Simulation summary

r²SCAN+rVV10 predicts that C<sub>6</sub>H<sub>4</sub>F<sub>8</sub>N<sub>2</sub>P<sub>4</sub> (P-1) has an electron mass (at 23° from [111]) of 1.8 m_e, an electron mass (at 18° from [1−1−1]) of 2.2 m_e and an electron mass (at 13° from [01−1]) of 5.3 m_e.

r²SCAN+U gives Co<sub>2</sub>Ge<sub>4</sub>O<sub>12</sub>Zr (P4/nbm) an electron mass (in the ab plane) of 0.48 m_e and an electron mass (along c) of 0.54 m_e.

r²SCAN+rVV10 predicts that CsScGeSe3 (P21/m) has an electron mass (along b) of 0.17 m_e, an electron mass (at 15° from a) of 1.7 m_e and an electron mass (at 15° from the normal to the ab plane) of 6.0 m_e.

r2SCAN gives Ag3CuS2 (I41/a) an electron mass (in the ab plane) of 0.48 m_e and an electron mass (along c) of 0.55 m_e.

r2SCAN gives GdHS (P6<sub>3</sub>/mmc) an electron mass (in the ab plane) of 0.51 m_e and an electron mass (along c) of 0.68 m_e.

r2SCAN gives AgF<sub>4</sub>Sr (C2/m) an electron mass (at 21° from the normal to the ab plane) of 9.3 m_e and an electron mass (along b) of 31 m_e.

r2SCAN predicts that Ba<sub>5</sub>BrO<sub>15</sub>Re<sub>3</sub> (P6<sub>3</sub>cm) has an electron mass (in the ab plane) of 38 m_e and an electron mass (along c) of 24 m_e.

r²SCAN+U gives FeO<sub>6</sub>P<sub>2</sub>Rb<sub>2</sub> (C2/m) an electron mass (along a) of 7.3 m_e and an electron mass (along b) of 14 m_e.

r2SCAN predicts that MnNa<sub>5</sub>S<sub>4</sub> (Pmmn) has an electron mass (along a) of 1.9 m_e, an electron mass (along b) of 3.5 m_e and an electron mass (along c) of 9.4 m_e.

r²SCAN+rVV10 predicts that H<sub>7</sub>IrNa<sub>2</sub> (C2/c) has an electron mass (at 12° from a) of 0.47 m_e, an electron mass (along b) of 0.74 m_e and an electron mass (at 12° from the normal to the ab plane) of 0.81 m_e.

r2SCAN gives I<sub>3</sub>LuO<sub>9</sub> (P2<sub>1</sub>/c) an electron mass (at 6° from the normal to the bc plane) of 2.3 m_e, an electron mass (along b) of 3.2 m_e and an electron mass (at 6° from c) of 5.0 m_e.

r2SCAN gives 51R-CSi an electron mass (in the ab plane) of 0.34 m_e and an electron mass (along c) of 37 m_e. As measured, CSi (4H, P63mc) has an electron mass of 0.42 m_e (in the basal plane, 300 K, average perpendicular to c). As measured, CSi (6H, P63mc) has an electron mass of 2 m_e (along c, M-L direction).